{"formula": "monoclinic AuSbO₃", "sg": "C2/m", "case": "T = 600 K", "xc": "r²SCAN", "frequency below which heat is carried in 100 nm grains (50%) [cm-1]": 89, "frequency below which heat is carried in 100 nm grains (90%) [cm-1]": 226}